DFT results

* AcPt (space group Pnma): r2SCAN meta-GGA net moment 0.00 μB/atom
* LiTcO₄ (space group Fd3̄m): r2SCAN meta-GGA net moment 0.00 μB/atom
* Ge₂SiSe₃ (space group Cm): r2SCAN+rVV10 net moment 0.00 μB/atom
* KNaPb₂O₃ (space group P2₁3): r2SCAN meta-GGA net moment 0.00 μB/atom
* NaAsSeS (space group Cc): r2SCAN+rVV10 net moment 0.00 μB/atom
* BaTiF6 (space group R-3m): r2SCAN+rVV10 net moment 0.00 μB/atom
* La₂RuSbSe (space group P4/nmm): DFT (PBE) net moment 0.00 μB/atom
* La₈Ni₄Al₄I₃ (space group P6̄m2): r2SCAN meta-GGA (remark: the magnetic order is undecided) net moment 0.01 μB/atom
* Li₂Ni₅Ga (space group I4/mmm): DFT (PBE) net moment 0.07 μB/atom
* NaBaH₃ (space group Pm3̄m): r2SCAN+rVV10 net moment 0.00 μB/atom
* K₂Ni₂Te₂F (space group I4/mmm): r2SCAN+rVV10 (remark: the magnetic order is undecided) net moment 0.00 μB/atom
* AgNbI₆ (space group C222₁): r2SCAN+rVV10 net moment 0.00 μB/atom
* HgIn₂SiTe₄ (space group I4̄2m): r2SCAN+rVV10 net moment 0.00 μB/atom
* MnCuSb (space group P4/nmm): r2SCAN meta-GGA net moment 0.00 μB/atom
* Y₃TiBi₅ (space group P6₃/mcm): r2SCAN+rVV10 net moment 0.00 μB/atom
* NaSnTeI (space group Pmm2): r2SCAN+rVV10 net moment 0.00 μB/atom